Simulation summary

Ba2Ni4Sn3Bi in P-4m2 by HISS -> unit-cell volume (10 atoms) 223.4 Å³
SrZrO3 in R-3c by r2SCAN+D3(BJ) -> unit-cell volume (hexagonal axes, Z = 6) 414.8 Å³, volume per atom 13.83 Å³
tetragonal Al2CoCrPt2Ti2 in P4mm, no. 99 by GGA-PBEsol -> unit-cell volume 109.0 Å³, number of formula units Z 1
tetragonal CuFe2Pt9 in P4/mmm, no. 123 by r²SCAN -> unit-cell volume 175.1 Å³, number of formula units Z 1
FeGeN2 in P63/mmc by LDA -> unit-cell volume (Z = 2) 78.09 Å³
bcc V by GGA-PBE -> unit-cell volume (2 atoms) 26.95 Å³, volume per atom 13.48 Å³
cubic O2Th in Fm-3m, no. 225 by r2SCAN+U -> unit-cell volume (12 atoms) 175.8 Å³
Au2HgP2 in Cmcm by r2SCAN+rVV10 -> unit-cell volume 412.6 Å³, number of atoms in the cell 20, volume per atom 20.63 Å³